CaPd6In (P-6m2) by r²SCAN -> electric field gradient Vzz at Ca 0.21 ×10²¹ V/m², quadrupole asymmetry parameter for calcium 0.00, magnitude of CQ(Ca) 0.206 MHz, position of the highest-frequency peak in the calcium NQR spectrum 0.044 MHz, electric field gradient Vzz at In -0.73 ×10²¹ V/m², quadrupole asymmetry parameter for indium 0.00
Cmcm LaRh(010) on P42/mnm CrO2(100) by r2SCAN+rVV10 -> work of separation 3.11 J/m^2, shortest interatomic distance across the interface 2.33 angstrom, work function difference (LaRh minus CrO2) -3.57 eV
Co2Ga2Se5 (P-3m1) by PBEsol+DMFT -> maximum PM-phase persistent d-shell moment 0.944 μ_B, maximum equal-time d-shell moment 1.592 μ_B, quasiparticle mass enhancement 3.430
GaAl4P4As (I-4) by PBEsol+D3(BJ) -> directional harmonic mean hole mass ⟨1/mh*⟩⁻¹ 0.302 m₀
CaPa2Se6 (C2/m) by r2SCAN+rVV10 -> minimum protactinium–selenium bond distance d_min 2.75 angstrom, minimum calcium–selenium bond distance d_min 2.93 angstrom
LiCuCdF6 (P-31c) by r2SCAN shifted to the HSE06 gap -> absorption threshold for vertical transitions at α = 1 μm⁻¹ 3.82 eV, theoretical E_onset − Eg 0.04 eV, absorption threshold for vertical transitions at α = 10 μm⁻¹ 3.90 eV, α_dir(589 nm) 0.00 per μm, η_max of an ideal 0.5 μm thick solar cell (direct transitions only) 0.2 %
Hf6MoAl (I4/mmm), (100) surface, 9.0 Å film by MACE-MPA-0 (machine-learned potential) -> E_surf 1.71 J/m^2
HfFe4Rh (F-43m) by r²SCAN -> Hf-5d N(EF) per eV per Hf atom 0.57, Fe-3d N(EF) per eV per Fe atom 0.59, Rh-4d N(EF) per eV per Rh atom 0.74
BaBi(SeO3)2Cl (Cmc2_1) by HSE -> optical dielectric constant 3.83, optical index n 1.96, Δn 0.123, below-bandgap Fresnel reflectance 0.105, electronic polarizability αe 21.4 Å³ per formula unit
Ba8In2Bi (C2/m) by r²SCAN -> magnetisation μ0M 0.064 T, spin polarisation at the Fermi level 79 %
Al5C3N (P63/mmc), Mg on Al's site, site 4f at 1/3 2/3 0.05, in the growth that favours it most by r2SCAN with HSE06 band edges -> defect formation energy at the valence band maximum (q = 0) 1.42 eV, defect formation energy at the valence band maximum (q = -1) 1.50 eV
Co5IrTe12 (C2/m) by r2SCAN+rVV10 -> density of states at the Fermi level with spin-orbit coupling 0.46 per eV per atom
Ac2SeTeBr2 (P-3m1) by SevenNet-l3i5 (machine-learned potential) -> volume 32.0 Å³/atom
wurtz-stannite Cu2CdSiSe4, Cu_Si defect, in the growth that favours it most by r2SCAN with HSE06 band edges -> defect formation energy at the valence band maximum (q = -3) 5.07 eV
TaCo2Al(110) (Fm-3m), 4.2 Å film by GGA-PBEsol -> E_surf 2.40 J/m^2
Pd5Pt3Si4 (I-42m) by LDA -> theoretical E_gap 0.00 eV
Na2LiCoF6 (I4/m) by r2SCAN+U shifted to the HSE06 gap -> absorption threshold for vertical transitions at α = 1 μm⁻¹ 5.39 eV, theoretical E_onset − Eg 0.12 eV, absorption threshold for vertical transitions at α = 10 μm⁻¹ 6.80 eV, α_dir(589 nm) 0.00 per μm, η_max of an ideal 0.5 μm thick solar cell (direct transitions only) 0.0 %
SnGe3 (Pmm2) by r2SCAN+SOC (remark: doubtful: it includes the strain energy of another functional's geometry) -> formation energy from the elements 0.06 eV atom⁻¹
Zr2FeCo (P4/mmm) by r²SCAN -> imaginary dielectric function ε2 (interband only) at 3 eV 17, imaginary dielectric function ε2 (interband only) at 5 eV 12
Hf4CS5 (C2/m) by r²SCAN -> volume-specific absorption cross-section σ_abs/V of a small sphere in H₂O (400–700 nm) 12 μm²/μm³, volume-specific absorption cross-section σ_abs/V of a small sphere in H₂O (700–1350 nm) 6.7 μm²/μm³
Zr7In3 (C2/m) by r²SCAN -> imaginary dielectric function ε2 (interband only) at 3 eV 14, imaginary dielectric function ε2 (interband only) at 5 eV 7.4
Na2Ca3Br8 (C2/m) by r2SCAN+rVV10 -> minimum sodium–bromine bond distance d_min 2.82 angstrom, minimum calcium–bromine bond distance d_min 2.83 angstrom
Ta3S2 (I4/mmm) by rev-vdW-DF2 -> min. optical phonon freq. at Γ (imag. as negative) 63.74 cm⁻¹
SrPt8P2 (C2/m) by r²SCAN -> ωp 3.78 eV, Fermi velocity vF (rms) 4.68 ×10⁵ m/s, product of electrical resistivity ρ and carrier mean free path λ 17.4 ×10⁻¹⁶ Ω m², minimum plasma frequency 2.94 eV, max. plasma freq. 4.24 eV, ρλ along the most favorable axis 13.9 ×10⁻¹⁶ Ω m²